First-principles data

Cr₂Ir₃B₅ in Imm2 was studied in r²SCAN, where its elastic constant (C11) equals 485 GPa, its elastic constant (C12) equals 137 GPa, its elastic constant (C13) equals 108 GPa, its elastic constant (C22) equals 613 GPa, its elastic constant (C23) equals 193 GPa and its elastic constant (C33) equals 453 GPa.